First-principles data

Crystal & Space group & Case & Functional & Result \\
\hline
Mn2NiSc4Ti & R-3m, rhombohedral & double counting: fixed, bands: pbesol, kelvin: 600 & PBEsol+DMFT at 600 K with a fixed double counting & spectral weight on magnetic ions normalised to the total at the poorer edge of the DMFT energy gap, assigned 0 if there is no gap or a broad band sets it 0.00 % \\
As2BaFeZn & P4/nmm, tetragonal & double counting: fixed, kelvin: 600 & PBEsol+DMFT at 600 K with a fixed double counting & spectral weight on magnetic ions normalised to the total at the poorer edge of the DMFT energy gap, assigned 0 if there is no gap or a broad band sets it 0.00 % \\
CrTa3 & Pm-3n, cubic & double counting: fixed, bands: pbesol, kelvin: 600 & PBEsol+DMFT at 600 K with a fixed double counting & spectral weight on magnetic ions normalised to the total at the poorer edge of the DMFT energy gap, assigned 0 if there is no gap or a broad band sets it 0.00 % \\
Bi2O7Ru2 pyrochlore & - & double counting: following, bands: r2scan, kelvin: 600 & r2SCAN+DMFT at 600 K & spectral weight on magnetic ions normalised to the total at the poorer edge of the DMFT energy gap, assigned 0 if there is no gap or a broad band sets it 0.00 %; DMFT quasiparticle weight Z 0.52 \\
TiFeAs & Pnma & double counting: fixed, bands: r2scan, kelvin: 600 & r2SCAN+DMFT at 600 K with a fixed double counting & spectral weight on magnetic ions normalised to the total at the poorer edge of the DMFT energy gap, assigned 0 if there is no gap or a broad band sets it 0.00 % \\
TaTc2O9 & P-3m1 & - & PBEsol+DMFT at 600 K & spectral weight on magnetic ions normalised to the total at the poorer edge of the DMFT energy gap, assigned 0 if there is no gap or a broad band sets it 0.00 % \\
Al3MnY2 & R-3m, rhombohedral & double counting: fixed, bands: pbesol, kelvin: 600 & PBEsol+DMFT at 600 K with a fixed double counting & spectral weight on magnetic ions normalised to the total at the poorer edge of the DMFT energy gap, assigned 0 if there is no gap or a broad band sets it 0.00 %; mean persistent Mn moment (DMFT) 3.24 Bohr magnetons \\
CrB-type BMn & - & double counting: fixed, bands: r2scan, kelvin: 600 & r2SCAN+DMFT at 600 K with a fixed double counting & spectral weight on magnetic ions normalised to the total at the poorer edge of the DMFT energy gap, assigned 0 if there is no gap or a broad band sets it 0.00 % \\
BCoFe & Fmmm, orthorhombic & double counting: fixed, kelvin: 600 & r2SCAN+DMFT at 600 K with a fixed double counting & spectral weight on magnetic ions normalised to the total at the poorer edge of the DMFT energy gap, assigned 0 if there is no gap or a broad band sets it 0.00 % \\
AlO6Ru2 & P321, trigonal & - & r2SCAN+DMFT at 600 K & spectral weight on magnetic ions normalised to the total at the poorer edge of the DMFT energy gap, assigned 0 if there is no gap or a broad band sets it 0.00 % \\
GaMnNi2 & I4/mmm, tetragonal & - & PBEsol+DMFT at 600 K with a fixed double counting & spectral weight on magnetic ions normalised to the total at the poorer edge of the DMFT energy gap, assigned 0 if there is no gap or a broad band sets it 0.00 % \\
phi-Al10Mn3 & - & - & PBEsol+DMFT at 600 K with a fixed double counting & spectral weight on magnetic ions normalised to the total at the poorer edge of the DMFT energy gap, assigned 0 if there is no gap or a broad band sets it 0.00 %; mean persistent Mn moment (DMFT) 1.09 Bohr magnetons \\
Ni3Mo8N12 & R-3 & - & r2SCAN+DMFT at 600 K with a fixed double counting & spectral weight on magnetic ions normalised to the total at the poorer edge of the DMFT energy gap, assigned 0 if there is no gap or a broad band sets it 0.00 % \\
FeNbTe2 & P21/c, monoclinic & - & r2SCAN+DMFT at 600 K with a fixed double counting & spectral weight on magnetic ions normalised to the total at the poorer edge of the DMFT energy gap, assigned 0 if there is no gap or a broad band sets it 0.00 % \\
Ru5Si3Zr2 & R-3m, rhombohedral & double counting: fixed, bands: pbesol, kelvin: 600 & PBEsol+DMFT at 600 K with a fixed double counting & spectral weight on magnetic ions normalised to the total at the poorer edge of the DMFT energy gap, assigned 0 if there is no gap or a broad band sets it 0.00 % \\
CrIr2MoO10 & P1 & double counting: fixed, bands: pbesol, kelvin: 600 & PBEsol+DMFT at 600 K with a fixed double counting & spectral weight on magnetic ions normalised to the total at the poorer edge of the DMFT energy gap, assigned 0 if there is no gap or a broad band sets it 0.00 % \\
NiTa & R-3m, rhombohedral & - & PBEsol+DMFT at 600 K with a fixed double counting & spectral weight on magnetic ions normalised to the total at the poorer edge of the DMFT energy gap, assigned 0 if there is no gap or a broad band sets it 0.00 % \\
TiTa4Se2S6 & P63/mmc & double counting: fixed, bands: r2scan, kelvin: 600 & r2SCAN+DMFT at 600 K with a fixed double counting & spectral weight on magnetic ions normalised to the total at the poorer edge of the DMFT energy gap, assigned 0 if there is no gap or a broad band sets it 0.00 % \\
CrLi3N8Ti4 & C2/m, monoclinic & double counting: following, bands: pbesol, kelvin: 600 & PBEsol+DMFT at 600 K & spectral weight on magnetic ions normalised to the total at the poorer edge of the DMFT energy gap, assigned 0 if there is no gap or a broad band sets it 0.00 % \\
H2MnN6V11 & Imm2, orthorhombic & - & r2SCAN+DMFT at 600 K & spectral weight on magnetic ions normalised to the total at the poorer edge of the DMFT energy gap, assigned 0 if there is no gap or a broad band sets it 0.00 % \\
B4MgMn2 & Immm, orthorhombic & double counting: fixed, bands: r2scan, kelvin: 600 & r2SCAN+DMFT at 600 K with a fixed double counting & spectral weight on magnetic ions normalised to the total at the poorer edge of the DMFT energy gap, assigned 0 if there is no gap or a broad band sets it 0.00 % \\
As4Mg3Ni7 & C2/m, monoclinic & - & PBEsol+DMFT at 600 K with a fixed double counting & spectral weight on magnetic ions normalised to the total at the poorer edge of the DMFT energy gap, assigned 0 if there is no gap or a broad band sets it 0.00 % \\
layered perovskite O4RuSr2 & - & - & PBEsol+DMFT at 600 K & spectral weight on magnetic ions normalised to the total at the poorer edge of the DMFT energy gap, assigned 0 if there is no gap or a broad band sets it 0.00 % \\
Cr3Fe3Si2P & P-62m & double counting: fixed, bands: r2scan, kelvin: 600 & r2SCAN+DMFT at 600 K with a fixed double counting & spectral weight on magnetic ions normalised to the total at the poorer edge of the DMFT energy gap, assigned 0 if there is no gap or a broad band sets it 0.00 % \\
As12V11 & R-3, rhombohedral & double counting: fixed, kelvin: 600 & PBEsol+DMFT at 600 K with a fixed double counting & spectral weight on magnetic ions normalised to the total at the poorer edge of the DMFT energy gap, assigned 0 if there is no gap or a broad band sets it 0.00 % \\
GeMn5 & Cmmm, orthorhombic & - & r2SCAN+DMFT at 600 K with a fixed double counting & spectral weight on magnetic ions normalised to the total at the poorer edge of the DMFT energy gap, assigned 0 if there is no gap or a broad band sets it 0.00 %; mean persistent Mn moment (DMFT) 2.76 Bohr magnetons \\
Fe2Ga3Ge2Zn & P21/c, monoclinic & double counting: fixed, kelvin: 600 & PBEsol+DMFT at 600 K with a fixed double counting & spectral weight on magnetic ions normalised to the total at the poorer edge of the DMFT energy gap, assigned 0 if there is no gap or a broad band sets it 0.00 % \\
AsC5Cr2Ti4 & P63/mmc, hexagonal & double counting: fixed, bands: r2scan, kelvin: 600 & r2SCAN+DMFT at 600 K with a fixed double counting & spectral weight on magnetic ions normalised to the total at the poorer edge of the DMFT energy gap, assigned 0 if there is no gap or a broad band sets it 0.00 % \\
FePtSi2 & Pmc21, orthorhombic & double counting: fixed, bands: pbesol, kelvin: 600 & PBEsol+DMFT at 600 K with a fixed double counting & spectral weight on magnetic ions normalised to the total at the poorer edge of the DMFT energy gap, assigned 0 if there is no gap or a broad band sets it 0.00 % \\